Simulation summary

F substituting for O (FO) in monoclinic dysprosia (C2/m) (crystallographic site 4i, (x, y, z) = (0.03, 0, 0.66)) was studied in r2SCAN with HSE06 band edges (remark: further charges may be stable; 4f levels left out), where its transition level ε(−/+) measured from the VBM equals 5.29 eV and its transition level ε(−/+) measured down from the CBM equals 0.27 eV.

Within r2SCAN meta-GGA, strontium orthostannate (Pbam) is found to have a G of 57 GPa and an E of 148 GPa.

C<sub>i</sub> diffusion in α-quartz germania (charge state 0) was studied in CCSD(T) embedded in RPA+ (remark: this method missed its lab check), where its diffusion barrier along [0 0 1] equals 3.01 eV.

Ba2Au3Ga4Bi (P-4m2) was studied in r2SCAN meta-GGA, where its electronic density of states at the Fermi level N(E<sub>F</sub>) equals 0.33 per eV per atom.

Fe<sub>4</sub>V (I4/m) was studied in r2SCAN meta-GGA, where its CIE L* equals 78, its a* equals -1, its CIELAB b* (+ yellow, − blue) equals 2 and its C* (CIELAB color) equals 2.

Within DFT (PBEsol), TaRu2Pt (I-4m2) (remark: without LO-TO splitting) is found to have a highest Γ-point phonon frequency of 214 cm^-1.

Experiment gives MgSiO3 (Pbca) a bulk modulus of 107.5 GPa (enstatite, adiabatic). enstatite (magnesium metasilicate) was studied in r2SCAN meta-GGA, where its K<sub>0</sub> equals 109 GPa.

Cu<sub>3</sub>IrNi<sub>12</sub> (P4/mmm) was studied in r2SCAN meta-GGA, where its modulus of the Ir atomic spin moment with SO coupling equals 0.73 μ_B and its net spin magnetic moment including spin–orbit interaction equals 8.50 μB per formula unit.